DFT results

formula  symmetry  method  result
Ta2AsTe2  R-3m  DFT-PBEsol  unit cell volume (hexagonal axes) 355.4 Å³; number of atoms in the cell 15
SnSrSSe  Pmm2  WC  unit cell volume 109.3 Å³; number of formula units Z 1; volume per atom 27.32 Å³
Hf$_{5}$C$_{4}$N  R-3m  DFT-HSE06  unit cell volume (hexagonal axes, 30 atoms) 370.2 Å³
KCu2CrCl6  R-3  DFT-PBE  unit cell volume (hexagonal axes, Z = 3) 778.8 Å³
scacchite (MnCl$_{2}$)  R-3m  RPBE  unit cell volume (hexagonal axes) 268.0 Å³; number of formula units Z 3; volume per atom 29.78 Å³
InMg$_{2}$AgSe$_{4}$  Pmn2$_{1}$  DFT-HSE06  unit cell volume 437.4 Å³; number of formula units Z 2
CuCl$_{2}$  Pbam  r²SCAN+rVV10  unit cell volume 518.2 Å³; number of formula units Z 8
PbZrSi2O7  C2  MACE-MPA-0 (machine-learned potential)  unit cell volume 297.8 Å³; number of formula units Z 2
Sr2ZrPbO6  Pmna  DFT-HSE06  unit cell volume 283.8 Å³; number of atoms in the cell 20
C$_{6}$H$_{4}$O$_{4}$N$_{2}$  P-1  r²SCAN+rVV10  unit cell volume (16 atoms) 152.5 Å³
TiS  Pnma  DFT-r2SCAN  unit cell volume 121.5 Å³; number of formula units Z 4
Cu$_{2}$Ag  P-3m1  PET-MAD-S 1.6 (machine-learned potential)  unit cell volume 40.90 Å³; number of atoms in the cell 3
B$_{2}$AlAsSb$_{2}$  P3m1  DFT-r2SCAN  unit cell volume 118.9 Å³; number of atoms in the cell 6
TiAlKO$_{4}$  P31c  DFT-r2SCAN  unit cell volume 228.8 Å³; number of formula units Z 2; volume per atom 16.34 Å³
Sc$_{2}$LuN$_{3}$  Immm  DFT-PBE  unit cell volume 146.6 Å³; number of atoms in the cell 12
K  Fm-3m  DFT-r2SCAN  unit cell volume (4 atoms) 307.4 Å³